First-principles data

Task: estimate the PBEsol result for CdHg4Se5 (space group I-4m2).
Answer: volume of the unit cell 577.3 Å³ and number of formula units Z 2

Task: estimate the SevenNet-0 (machine-learned potential) result for YInN2 (space group C2/m).
Answer: unit cell volume (24 atoms) 335.9 Å³

Task: estimate the r2SCAN+rVV10 result for KIn5Te6 (space group P-3m1).
Answer: unit cell volume 370.2 Å³, number of atoms in the cell 12 and volume per atom 30.85 Å³

Task: estimate the LDA result for tetragonal SiS2 (space group I-42d).
Answer: unit cell volume 249.2 Å³ and number of formula units Z 4

Task: estimate the r2SCAN+rVV10 result for LuCuO2 (space group R-3m).
Answer: volume of the conventional unit cell (hexagonal axes, Z = 3) 171.9 Å³

Task: estimate the PET-OMat-S+D3(BJ) (machine-learned potential) result for Zr3SeS5 (space group R3).
Answer: conventional cell volume (hexagonal axes, Z = 3) 602.3 Å³

Q: What does r2SCAN give for NdZr3F15 (space group R3m)?
A: The unit cell volume (hexagonal axes) is 808.3 Å³, the number of atoms in the cell is 57 and the volume per atom is 14.18 Å³.

Task: estimate the PBEsol result for MgRh2In (space group P4/mmm).
Answer: cell volume V (Z = 1) 61.64 Å³ and volume per atom 15.41 Å³

Q: What does r2SCAN give for Pr2IrB10 (space group Pbam)?
A: The unit-cell volume is 279.5 Å³, the number of formula units Z is 2 and the volume per atom is 10.75 Å³.

Task: estimate the PET-OMat-S (machine-learned potential) result for Mg5Al (space group P2/m).
Answer: unit cell volume 258.5 Å³ and number of formula units Z 2

Q: What does r2SCAN give for SmMnSi2 (space group Cmcm)?
A: The cell volume V is 287.2 Å³, the number of atoms in the cell is 16 and the volume per atom is 17.95 Å³.

Q: What does r2SCAN give for Zr2TiZn (space group P4/mmm) (remark: doubtful: it relaxed to a cell whose proportions differ from the given one's by over 8%)?
A: The volume of the unit cell is 78.20 Å³ and the number of formula units Z is 1.

Task: estimate the AM05 result for D022 vanadium trialuminide.
Answer: volume of the conventional unit cell 115.1 Å³ and number of formula units Z 2

Task: estimate the r2SCAN result for Ba3SrNb2O9 (space group P63/mmc).
Answer: unit cell volume (Z = 2) 498.3 Å³ and volume per atom 16.61 Å³

Q: What does r2SCAN+SOC give for HfNb2B4 (space group Immm)?
A: The conventional cell volume is 150.4 Å³, the number of formula units Z is 2 and the volume per atom is 10.74 Å³.

Q: What does SevenNet-0 (machine-learned potential) give for ScMgAl (space group Imma)?
A: The unit-cell volume is 246.1 Å³ and the number of atoms in the cell is 12.